Computed values

* orthorhombic Cl4Os in Cmmm, no. 65: r2SCAN+rVV10 and HSE06 static dielectric constant ε0 5.5
* monoclinic Na3NdSe6Tm2 in C2/m, no. 12: r2SCAN+rVV10 volume per atom 25.2 Å3/atom